Computed values

Calculations on potassium indium iodide (KIn$_{5}$I$_{6}$) (space group C2/m, No. 12) with r2SCAN+rVV10 yield a band centre from the valence band top (filled shells, I 5p) of -2.63 eV.
With DFT (r2SCAN), we obtain for AgYSeS (space group R$\bar{3}$m, No. 166) an electron density of states mass of 0.37 m_e, an effective density of conduction states at 300 K of 5.6e+18 per cm³, a distance to the next conduction band of 0.80 eV, a hole mass of 1.3 m_e, a hole density of states mass of 4.0 m_e and an effective density of valence states at 300 K of 2e+20 per cm³.
Calculations on sodium lithium antimonide (NaLi$_{2}$Sb) (space group Fm$\bar{3}$m, No. 225) with hybrid DFT (HSE06) yield a theoretical band gap of 1.23 eV.
With DFT (PBEsol), we obtain for CrRb$_{2}$Cl$_{2}$Br$_{2}$ (space group I4/mmm, No. 139) (alternating spin-up and spin-down (001) planes) a net magnetic moment of 0.00 μB per atom.
With r2SCAN with HSE06 band edges, we obtain for a vacancy on the silicon sublattice ($\mathrm{V_{Si}}$) in ZnSiAsP (space group Cc, No. 9) (growth conditions most conducive to defect formation) (remark: further charges may be stable) a formation energy with Fermi level at valence band top (charge +2) of 1.61 eV, a formation energy with Fermi level at valence band top (charge +1) of 1.86 eV, a formation energy with Fermi level at valence band top (charge 0) of 2.31 eV, a formation energy with Fermi level at valence band top (charge -1) of 4.05 eV, a formation energy with Fermi level at valence band top (charge -2) of 5.12 eV and a formation energy with Fermi level at valence band top (charge -3) of 6.50 eV.
Calculations on BaCa(BO3)F (space group Cm) with DFT (r2SCAN) yield an elastic constant (C44) of 25.3 GPa, an elastic constant (C55) of 32.5 GPa, an elastic constant (C66) of 6.7 GPa, an elastic constant (C15) of -1.7 GPa, an elastic constant (C25) of -1.4 GPa and an elastic constant (C35) of 0.5 GPa.
With DFT (r2SCAN), we obtain for La2Pd5Zn (space group I4mm) a field gradient Vzz (La) of 6.84 ×10²¹ V/m², a field gradient's asymmetry (La) of 0.64, a quadrupole coupling size (La) of 34.1 MHz, a highest NQR line (La) of 6.99 MHz, a field gradient Vzz (Zn) of 6.89 ×10²¹ V/m² and a field gradient's asymmetry (Zn) of 0.00.
With DFT (r2SCAN), we obtain for the (001) facet of iridium platinum beryllium silicide (Ir$_{2}$Pt$_{6}$BeSi$_{3}$) (space group Cmmm, No. 65) a surface energy of 2.07 J/m².
Calculations on lanthanum platinum arsenide (La$_{6}$PtAs$_{2}$) (space group P$\bar{6}$2m, No. 189) with r2SCAN+rVV10 yield an electrons per atom (filled shells, As 4s) of 1.5, a band centre from the Fermi level (filled shells, As 4s) of -10.52 eV, an electrons per atom (filled shells, As 4p) of 3.7 and a band centre from the Fermi level (filled shells, As 4p) of -2.67 eV.
Calculations on indium titanium oxide (In$_{2}$Ti$_{2}$O$_{7}$) (space group C2/m, No. 12) (under biaxial strain of -1% in the (001) plane) with CAM-B3LYP+SOC yield a lowest optical phonon at the zone centre (negative if imaginary) of 112.8 cm⁻¹.
Calculations on molybdenum nickel phosphide (MoNiP) (space group P$\bar{6}$2m, No. 189) with DFT (r2SCAN) yield a unscreened plasma energy of free electrons of 2.63 eV, a lowest plasmon of 23.77 eV, a sunlight absorbed by an opaque piece of 46 %, a daylight through a 10 nm film of 22 %, a width of hyperbolic range of 0.00 eV and a mean interband ε2 from 800 to 2500 nm of 37.
Calculations on CaAg6Sn2 (space group P4/mmm) with SCAN+rVV10 yield a formation energy of -0.16 eV per atom.
With r2SCAN with spin–orbit coupling, we obtain for p-type conduction in magnesium cadmium zinc oxide (Mg$_{14}$CdZnO$_{16}$) (space group Pmmm, No. 47) a Seebeck coefficient at 600 K (doping 1e+18 per cm³) of 588 μV/K, a Seebeck coefficient at 600 K (doping 1e+19 per cm³) of 390 μV/K, a Seebeck coefficient at 600 K (doping 1e+20 per cm³) of 192 μV/K and a Seebeck coefficient at 600 K (doping 1e+21 per cm³) of 31 μV/K.
Calculations on ZnCuAgSiTe$_{4}$ (space group I$\bar{4}$, No. 82) with hybrid DFT (HSE06) yield a theoretical band gap of 0.99 eV.
With hybrid DFT (HSE06), we obtain for Sr2GaGeN (space group P21/m) a theoretical least direct gap of 1.17 eV.
Calculations on LiSr2CoN2 (space group P42/mnm) with DFT (r2SCAN) yield a net magnetic moment of 0.33 μB per atom.
With DFT (r2SCAN), we obtain for intermetallic NiIr$_{5}$Ga$_{4}$ (space group P4/mmm, No. 123) a mean interband ε2 from 800 to 2500 nm of 28.
With r2SCAN+rVV10 with HSE06 band edges, we obtain for a zirconium-for-germanium substitution ($\mathrm{Zr_{Ge}}$) in Ge$_{4}$Se$_{3}$S (space group P$\bar{1}$, No. 2) (Wyckoff 2i, at 0.24 0.62 0.62 in direct coordinates) (remark: further charges may be stable) an emission width at 300 K (electron capture at charge +2) of 0.24 eV.
With r2SCAN shifted to the HSE06 gap, we obtain for thallium praseodymium molybdenum oxide (TlPrMo$_{2}$O$_{8}$) (space group Pbcn, No. 60) a refractive index at 589 nm (along a) of 2.10, a refractive index at 589 nm (along b) of 2.13 and a refractive index at 589 nm (along c) of 2.09.
Calculations on strontium zirconium iridium germanide (Sr$_{2}$ZrIr$_{4}$Ge$_{3}$) (space group P$\bar{4}$m2, No. 115) with DFT (r2SCAN) yield a colour CIELAB (L*) of 70, a colour CIELAB (a*) of 8, a colour CIELAB (b*) of -4 and a colour CIELAB (C*) of 9.
Calculations on Bi$_{2}$Se$_{3}$O$_{10}$ (space group C2/c, No. 15) with DFT (r2SCAN) yield a bulk modulus of 35 GPa.
Calculations on Na$_{3}$H$_{2}$At (space group I4/mmm, No. 139) with DFT (r2SCAN) yield a nearest neighbours (Na–H) of 2.31 Å and a nearest neighbours (Na–At) of 3.24 Å.
With DFT (r2SCAN), we obtain for intermetallic YPd$_{3}$Pt$_{2}$ (space group R$\bar{3}$m, No. 166) a unscreened plasma energy of free electrons of 4.14 eV, a least unscreened plasma energy over polarisations of 2.88 eV, a lowest plasmon of 9.59 eV, a plasmonic quality −ε1/ε2 at 633 nm of 0.45, a sunlight absorbed by an opaque piece of 38 % and a daylight through a 10 nm film of 34 %.
With BEEF-vdW, we obtain for Sc4CoZnAl2 (space group R-3m) a net magnetic moment of 0.08 μB per atom.
With DFT (r2SCAN), we obtain for intermetallic TiRhPdCu (space group Pmmm, No. 47) an elastic constant (C11) of 281 GPa, an elastic constant (C12) of 185 GPa, an elastic constant (C13) of 157 GPa, an elastic constant (C22) of 295 GPa, an elastic constant (C23) of 141 GPa and an elastic constant (C33) of 294 GPa.
Calculations on Na3Ca3InP4 (space group P63mc) with DFT (r2SCAN) yield a gap slope with pressure of -25.5 meV/GPa, a theoretical gap slope with log volume of 1.04 eV, a theoretical least direct gap slope with log volume of 1.04 eV and a hydrostatic bulk modulus of 41.0 GPa.
Calculations on the Fm$\bar{3}$m lithium fluoride (100)/P$\bar{3}$m1 lanthanum oxysulfide (01$\bar{1}$1) interface with r2SCAN+rVV10 yield a work of separation of 0.394 J/m², a shortest distance across of 1.97 Å and an interface dipole of -0.369 eV.
With DFT (r2SCAN), we obtain for Co–Fe–B metallic glass (72 at.% Co, 18 at.% Fe and 10 at.% B) (remark: a learned potential made the glass) a density of 8.39 g/cm³.
With r2SCAN+rVV10, we obtain for C₆H₆NO₈PrS (space group P-1) an elastic constant (C24) of -0.6 GPa, an elastic constant (C25) of -3.1 GPa, an elastic constant (C26) of -3.7 GPa, an elastic constant (C34) of 1.9 GPa, an elastic constant (C35) of -23.0 GPa and an elastic constant (C36) of -1.4 GPa.
With DFT (r2SCAN), we obtain for Ti5VGa3 (space group P63/mcm) a field gradient Vzz (V) of -5.09 ×10²¹ V/m², a field gradient's asymmetry (V) of 0.00, a quadrupole coupling size (V) of 6.40 MHz, a highest NQR line (V) of 1.37 MHz, a field gradient Vzz (Ga) of -1.88 ×10²¹ V/m² and a field gradient's asymmetry (Ga) of 0.62.
With r2SCAN+U+rVV10 shifted to the HSE06 gap, we obtain for cesium silver vanadium chloride (CsAgV$_{2}$Cl$_{8}$) (space group P$\bar{3}$, No. 147) an onset of direct absorption at 1 per μm of 3.30 eV, a theoretical onset above band gap of 0.03 eV, an onset of direct absorption at 10 per μm of 3.38 eV, a direct absorption at 589 nm of 0.00 per μm and an efficiency of an ideal solar cell 0.5 μm thick by direct absorption of 2.3 %.
Calculations on rhombohedral chromium(III) selenide (under biaxial strain of -3% in the (0001) plane) with DFT (r2SCAN) yield a theoretical band gap of 0.00 eV.